Simulation summary

## NiZrGe (space group P4/nmm, #129)
MACE-MPA-0 (machine-learned potential) results
cell volume (Z = 2): 96.51 Å³
volume per atom: 16.08 Å³

## Sn2PbGeBr8 (space group P2/m, #10)
r2SCAN+rVV10 results
unit cell volume (12 atoms): 401.4 Å³
volume per atom: 33.45 Å³

## Ba4Si5Ge3 (space group R3)
GGA-PBEsol results
unit-cell volume (hexagonal axes): 929.4 Å³
number of formula units Z: 3
volume per atom: 25.82 Å³

## InNiZrLi (space group F-43m, #216)
r²SCAN results
unit cell volume (16 atoms): 251.7 Å³

## VTi2CN2 (space group I4/mmm, #139)
optB86b-vdW results
unit cell volume (Z = 2): 111.7 Å³
volume per atom: 9.308 Å³

## AlFeSc (space group Amm2, #38)
GGA-PBE results
cell volume V: 383.8 Å³
number of formula units Z: 8
volume per atom: 15.99 Å³

## Ga3ZnCu4Sc2 (space group P-4m2, #115)
r²SCAN results
conventional cell volume (10 atoms): 155.5 Å³

## Ba3ThSe7 (space group Imm2)
r2SCAN+rVV10 results
cell volume (Z = 2): 693.2 Å³
volume per atom: 31.51 Å³

## Zr2HfC (space group Fddd, #70)
r²SCAN results
unit cell volume (64 atoms): 1219 Å³
volume per atom: 19.04 Å³

## KAsF6 (space group C2/m)
r2SCAN+rVV10 results
volume of the unit cell: 229.5 Å³
number of formula units Z: 2
volume per atom: 14.34 Å³

## V2SeS (space group P-6m2)
GGA-PBEsol results
volume of the unit cell (4 atoms): 55.46 Å³

## ScHfSnN (space group P-6m2)
SevenNet-0 (machine-learned potential) results
volume of the conventional unit cell (8 atoms): 136.5 Å³